{"compound": "tetragonal MgAl2Te4", "space_group": "I-42m, tetragonal", "method": "r²SCAN", "powder d [pm/V]": 16.4, "largest d with pump and harmonic polarised alike [pm/V]": 22.5, "Miller ratio [pm/V]": 0.105}
{"compound": "β-copper(I) tetraiodomercurate(II)", "method": "r²SCAN", "powder d [pm/V]": 66.9, "largest d with pump and harmonic polarised alike [pm/V]": 91.5, "Miller ratio [pm/V]": 0.408}
{"compound": "orthorhombic SrPbSiO4", "space_group": "P2_12_12_1, orthorhombic", "method": "r²SCAN", "powder d [pm/V]": 1.50, "largest d with pump and harmonic polarised alike [pm/V]": 2.05, "Miller ratio [pm/V]": 0.064}
{"compound": "In2AlAsSe3", "space_group": "Cm", "method": "r²SCAN", "powder d [pm/V]": 43.2, "largest d with pump and harmonic polarised alike [pm/V]": 67.6, "Miller ratio [pm/V]": 0.172}